1. Co$_{3}$NiSi$_{8}$ [Cmmm]: GFN1-xTB (tight binding) cell volume (Z = 2) 333.4 Å³
2. Hf2CoCuGe2 [R3m]: PET-OMat-S (machine-learned potential) cell volume (hexagonal axes) 306.8 Å³, number of formula units Z 3
3. BaY$_{2}$NiO$_{5}$ [Immm]: r2SCAN cell volume 245.2 Å³, number of formula units Z 2, volume per atom 13.62 Å³
4. LaGeAlTiO$_{6}$ [F$\bar{4}$3m]: PBEsol cell volume (Z = 4) 438.5 Å³